Ga2Zn2O5 in R3m by r2SCAN => largest Pockels coefficient 0.17 pm/V, largest n3r 1.36 pm/V, largest n3r over the permittivity along the field 0.10 pm/V
BaGeSe2 in Pmc2_1 by r²SCAN and r²SCAN+rVV10 => largest Pockels coefficient 5.61 pm/V, largest n3r 150 pm/V, largest n3r over the permittivity along the field 7.63 pm/V